First-principles data

Task: estimate the LDA result for GeBi2Te4 [R-3m, #166].
Answer: cell volume (hexagonal axes, Z = 3) 653.9 Å³ and volume per atom 31.14 Å³

Task: estimate the r²SCANh result for BaPb2WO6 [R3, #146].
Answer: cell volume (hexagonal axes, Z = 3) 483.9 Å³

Task: estimate the r2SCAN result for TlSe-type InGaSe2 [I4/mcm].
Answer: cell volume 417.4 Å³, number of atoms in the cell 16 and volume per atom 26.09 Å³

Task: estimate the r²SCAN+D3(BJ) result for CaGaO [P4/nmm, #129].
Answer: cell volume (Z = 2) 94.88 Å³

Q: What does r2SCAN give for AuPt [P-6m2, #187]?
A: The cell volume (2 atoms) is 40.33 Å³.

Q: What does MACE-MPA-0+D3(BJ) (machine-learned potential) give for Sr2CdPBi [Cmc2_1, #36]?
A: The cell volume (Z = 4) is 590.3 Å³.

Task: estimate the r²SCAN+rVV10 result for Sn3S [Pmm2, #25].
Answer: cell volume (4 atoms) 106.0 Å³

Q: What does r²SCAN+U give for Rb2NaTi3F12 [P21/m]?
A: The cell volume is 560.2 Å³ and the number of formula units Z is 2.

Task: estimate the PBE+D3(BJ) result for 2H-PbI2 [P-3m1].
Answer: cell volume (Z = 1) 125.5 Å³

Q: What does RPBE give for In2NP [P-4m2, #115]?
A: The cell volume (4 atoms) is 87.29 Å³.

Q: What does PBEsol give for HfZrRh2As2 [R3m, #160]?
A: The cell volume (hexagonal axes) is 328.8 Å³ and the number of atoms in the cell is 18.

Task: estimate the r2SCAN result for Zn2Al [P-3m1, #164].
Answer: cell volume 44.73 Å³ and number of formula units Z 1

Q: What does r2SCAN give for LaPtInH2 [P6_3/mmc, #194]?
A: The cell volume is 160.1 Å³ and the number of atoms in the cell is 10.

Q: What does r²SCAN+D4 give for Cu2Al [R3m]?
A: The cell volume (hexagonal axes) is 112.1 Å³ and the number of formula units Z is 3.

Task: estimate the PBEsol result for ZnPbHg6Se8 [Pm, #6].
Answer: cell volume (Z = 1) 465.0 Å³ and volume per atom 29.06 Å³

Task: estimate the r2SCAN result for CsLa3SnTe3 [P2_1/m, #11].
Answer: cell volume (Z = 2) 634.6 Å³